crystal & space group & theory & result \\
\hline
delafossite silver gallate & R-3m & r²SCAN & mean linear expansion coefficient α at 1000 K 9.9 ppm/K; mean linear expansion coefficient α at 1300 K 10.0 ppm/K \\
murdochite-type Mg6MnO8 & - & r2SCAN+U & mean linear expansion coefficient α at 1000 K 12.5 ppm/K; mean linear expansion coefficient α at 1300 K 12.6 ppm/K \\
Ge2OSc4 & I4/mmm & r²SCAN & mean linear expansion coefficient α at 100 K 9.4 ppm/K; mean linear expansion coefficient α at 200 K 12.5 ppm/K; mean linear expansion coefficient α at 300 K 13.5 ppm/K; mean linear expansion coefficient α at 400 K 14.0 ppm/K \\
chalcopyrite BCuSe2 & - & r²SCAN & mean linear expansion coefficient α at 100 K 4.8 ppm/K; mean linear expansion coefficient α at 200 K 8.1 ppm/K; mean linear expansion coefficient α at 300 K 9.5 ppm/K; mean linear expansion coefficient α at 400 K 10.2 ppm/K; mean linear expansion coefficient α at 500 K 10.5 ppm/K; mean linear expansion coefficient α at 700 K 10.9 ppm/K \\
chalcopyrite-type zinc silicon diphosphide & - & r²SCAN & mean linear expansion coefficient α at 1000 K 6.8 ppm/K; mean linear expansion coefficient α at 1300 K 6.8 ppm/K \\
β-selenious anhydride & - & r2SCAN+rVV10 & mean linear expansion coefficient α at 100 K 21.0 ppm/K; mean linear expansion coefficient α at 200 K 27.0 ppm/K; mean linear expansion coefficient α at 300 K 29.0 ppm/K \\
Ca2Si5N8 & Cc & r²SCAN & mean linear expansion coefficient α at 100 K 0.6 ppm/K; mean linear expansion coefficient α at 200 K 1.6 ppm/K; mean linear expansion coefficient α at 300 K 2.5 ppm/K; mean linear expansion coefficient α at 400 K 3.3 ppm/K; mean linear expansion coefficient α at 500 K 3.8 ppm/K; mean linear expansion coefficient α at 700 K 4.3 ppm/K \\